Crystal & Space group & Case & Theory & Classification margin from one-shot GW [eV] & E$_{inv}$ (G0W0, negative for inverted bands) [eV] \\
\hline
CaPb3Te4 & Cmmm & start: r²SCAN & G0W0's levels and their symmetry (from r2SCAN, with HSE06's spin-orbit coupling) & 0.51 & 0.51 \\